HSE06+BSE predicts that monoclinic Na$_{5}$HF$_{4}$ [C2/m, no. 12] has a binding energy of the first direct exciton of 1.920 eV, a photon energy of the first optically allowed exciton resonance of 4.741 eV and an index of refraction n at a wavelength of 589 nm accounting for electron-hole attraction of 1.524. r²SCAN+U predicts that double perovskite Sr$_{2}$CrSbO$_{6}$ [C2/m, no. 12] has a net spin moment of 0.0 Bohr magnetons per atom. r2SCAN meta-GGA gives monoclinic Ba$_{3}$ZrO$_{5}$ [C2, no. 5] a mass density of 5.95 g/cm^3, an energy relative to competing phases of 8 meV/atom and a cohesive energy (E$_{coh}$) of 6.12 eV per atom. r2SCAN meta-GGA predicts that rhombohedral Sc$_{4}$Pt$_{3}$Sn [R$\bar{3}$m, no. 166] has a formation energy per atom of -1.1 eV per atom.